Simulation summary

formula  symmetry  case  method  remark  result
InP  -  complex of a C substitutional on P and a P vacancy defect (C_{P}–Vac_{P})  r2SCAN meta-GGA  -  metastable transition level above valence band (+2/+1) 0.36 eV; metastable transition level above valence band (+1/0) -0.01 eV
α-Al2O3  -  complex of a La substitutional on Al and an Al vacancy defect (La_{Al}–Vac_{Al})  r2SCAN meta-GGA  La_Al–v_Al(+2) can rearrange into a lower defect; the host may rearrange around La_Al–v_Al(+2); La_Al–v_Al can rearrange into a lower defect  metastable transition level above valence band (+2/+1) 0.32 eV
α-quartz SiO2  -  complex of a Mg substitutional on Si and a Sn substitutional on Si (Mg_{Si}–Sn_{Si})  HSE06 hybrid DFT  the host may rearrange around Mg_Si–Sn_Si(0)  metastable transition level above valence band (+1/0) 0.06 eV; metastable transition level below conduction band (+1/0) 7.72 eV
β-Ga2O3  C2/m  complex of a C substitutional on O and a Fe substitutional on Ga (C_{O}–Fe_{Ga})  r2SCAN meta-GGA  -  metastable transition level above valence band (+4/+3) 0.41 eV; metastable transition level above valence band (+3/+2) 1.29 eV; metastable transition level above valence band (+2/+1) 1.13 eV
monoclinic ZrO2  P21/c  Sr on Zr's site next to Sr on Zr's site  r2SCAN meta-GGA  the host may rearrange around Sr_Zr–Sr_Zr(0)  metastable transition level above valence band (0/-1) 0.94 eV
HfO2  Pca21  F on O's site next to Mg on Hf's site  HSE06 hybrid DFT  the host may rearrange around F_O–Mg_Hf(+1)  metastable transition level above valence band (+1/0) 1.21 eV; metastable transition level below conduction band (+1/0) 4.87 eV
α-quartz GeO2  P3121  F on O's site next to Y on Ge's site  r2SCAN meta-GGA  -  metastable transition level above valence band (-1/-2) 3.61 eV
HfZrO4  Pc  Ga on Hf's site next to Ta on Hf's site, an ordered alloy  HSE06 hybrid DFT  -  metastable transition level above valence band (-2/-3) 5.27 eV; metastable transition level below conduction band (-2/-3) 0.31 eV
β-Si3N4  -  complex of a C substitutional on N and a P substitutional on Si (C_{N}–P_{Si})  r2SCAN meta-GGA  some electrons of C_N–P_Si(-4) may be the host's own; C_N–P_Si(-4) may not be converged  metastable transition level above valence band (-3/-4) 4.71 eV
cubic Y2O3  Ia-3  vacancy of O next to a vacancy of Y  r2SCAN meta-GGA  -  metastable transition level above valence band (+1/0) 0.25 eV; metastable transition level above valence band (0/-1) 0.64 eV
diamond cubic Si  Fd-3m  Bi on Si's site next to interstitial Si  r2SCAN meta-GGA  -  metastable transition level above valence band (+3/+2) 0.08 eV; metastable transition level above valence band (+2/+1) 0.19 eV